Calculated properties

According to hybrid DFT (HSE06), Ba₄Pt₃Ge₁₂Si₄P₄ in P4̄3n has a computed energy band gap of 0.6 eV. According to MS0, Nb₄C₃N in P4/mmm (on the lattice of Hf4C3N) has a computed energy band gap of 0.0 eV. According to hybrid DFT (HSE06), a random alloy of Lu0.25Bi0.75VO4 in I41/a has a computed energy band gap of 3.4 eV. At the hybrid DFT (HSE06) level, Ba₃TiSnS₇ in P6₃ shows a computed energy band gap of 1.4 eV.